* MgTiPtCu (F-43m): r2SCAN interband ε2 (0.5 eV) 42, interband ε2 (0.75 eV) 31, interband ε2 (1 eV) 39, interband ε2 (1.25 eV) 33, interband ε2 (1.5 eV) 27, interband ε2 (2 eV) 18
* La5P4S (I4/mmm, No. 139): r2SCAN+rVV10 interband ε2 (0.5 eV) 5.6, interband ε2 (0.75 eV) 1.9, interband ε2 (1 eV) 0.88, interband ε2 (1.25 eV) 1.4, interband ε2 (1.5 eV) 3.6, interband ε2 (2 eV) 7.0
* SrCaNi8Sn4 (I422): r2SCAN interband ε2 (0.5 eV) 66, interband ε2 (0.75 eV) 41, interband ε2 (1 eV) 28, interband ε2 (1.25 eV) 21, interband ε2 (1.5 eV) 16, interband ε2 (2 eV) 9.1
* MgHf4Ir5 (P4/mmm): r2SCAN interband ε2 (3 eV) 12, interband ε2 (5 eV) 14
* MoRh2Pt6 (P4_2/mnm, No. 136): r2SCAN interband ε2 (0.5 eV) 125, interband ε2 (0.75 eV) 86, interband ε2 (1 eV) 88, interband ε2 (1.25 eV) 85, interband ε2 (1.5 eV) 64, interband ε2 (2 eV) 40
* YMg3Pd12 (P4/mmm, No. 123): r2SCAN interband ε2 (0.5 eV) 80, interband ε2 (0.75 eV) 40, interband ε2 (1 eV) 23, interband ε2 (1.25 eV) 18, interband ε2 (1.5 eV) 17, interband ε2 (2 eV) 17
* Pt (Im-3m): r2SCAN interband ε2 (0.5 eV) 35, interband ε2 (0.75 eV) 40, interband ε2 (1 eV) 44, interband ε2 (1.25 eV) 36, interband ε2 (1.5 eV) 25, interband ε2 (2 eV) 14
* Ba2Ag3ZnBi4 (P-4m2): r2SCAN+rVV10 interband ε2 (3 eV) 13, interband ε2 (5 eV) 6.0
* AgZn4 (Immm): r2SCAN interband ε2 (3 eV) 8.9, interband ε2 (5 eV) 2.3
* Sr2Pd2Ga (Fdd2, No. 43): r2SCAN interband ε2 (3 eV) 6.8, interband ε2 (5 eV) 4.5
* SrAuZn2In (I4mm): r2SCAN interband ε2 (3 eV) 6.7, interband ε2 (5 eV) 4.4
* Sc4SbN3 (P6_3/mmc, No. 194): r2SCAN interband ε2 (0.5 eV) 36, interband ε2 (0.75 eV) 36, interband ε2 (1 eV) 36, interband ε2 (1.25 eV) 23, interband ε2 (1.5 eV) 14, interband ε2 (2 eV) 4.7
* RuPtGaAl (F-43m): r2SCAN interband ε2 (0.5 eV) 19, interband ε2 (0.75 eV) 26, interband ε2 (1 eV) 24, interband ε2 (1.25 eV) 22, interband ε2 (1.5 eV) 18, interband ε2 (2 eV) 15
* Y3Au4Si4 (Immm, No. 71): r2SCAN interband ε2 (0.5 eV) 47, interband ε2 (0.75 eV) 41, interband ε2 (1 eV) 26, interband ε2 (1.25 eV) 24, interband ε2 (1.5 eV) 17, interband ε2 (2 eV) 10
* ScMo3 (Immm, No. 71): r2SCAN interband ε2 (0.5 eV) 86, interband ε2 (0.75 eV) 53, interband ε2 (1 eV) 48, interband ε2 (1.25 eV) 41, interband ε2 (1.5 eV) 39, interband ε2 (2 eV) 32
* Ba2Pd6SnB (R-3m, No. 166): r2SCAN interband ε2 (3 eV) 8.4, interband ε2 (5 eV) 5.1
* Mg5Rh4Bi (P4/mmm, No. 123): r2SCAN interband ε2 (3 eV) 7.1, interband ε2 (5 eV) 5.6
* antifluorite Be2B (Fm-3m): r2SCAN interband ε2 (0.5 eV) 25, interband ε2 (0.75 eV) 11, interband ε2 (1 eV) 15, interband ε2 (1.25 eV) 11, interband ε2 (1.5 eV) 3.9, interband ε2 (2 eV) 0.89
* La2Zn4GaSi3 (P-4m2, No. 115): r2SCAN interband ε2 (3 eV) 19, interband ε2 (5 eV) 7.5
* RhGa5 (I4/mcm, No. 140): r2SCAN interband ε2 (0.5 eV) 61, interband ε2 (0.75 eV) 41, interband ε2 (1 eV) 29, interband ε2 (1.25 eV) 24, interband ε2 (1.5 eV) 26, interband ε2 (2 eV) 30
* BaAgIn2Sn (Imm2, No. 44): r2SCAN interband ε2 (3 eV) 15, interband ε2 (5 eV) 5.3
* Ho5Tl3 (P6_3/mcm, No. 193): r2SCAN interband ε2 (0.5 eV) 42, interband ε2 (0.75 eV) 34, interband ε2 (1 eV) 24, interband ε2 (1.25 eV) 22, interband ε2 (1.5 eV) 22, interband ε2 (2 eV) 19
* YHf2Rh2 (I4/mmm, No. 139): r2SCAN interband ε2 (0.5 eV) 58, interband ε2 (0.75 eV) 33, interband ε2 (1 eV) 22, interband ε2 (1.25 eV) 23, interband ε2 (1.5 eV) 23, interband ε2 (2 eV) 19
* CaRhGa (P4/nmm, No. 129): r2SCAN interband ε2 (0.5 eV) 16, interband ε2 (0.75 eV) 31, interband ε2 (1 eV) 59, interband ε2 (1.25 eV) 32, interband ε2 (1.5 eV) 23, interband ε2 (2 eV) 16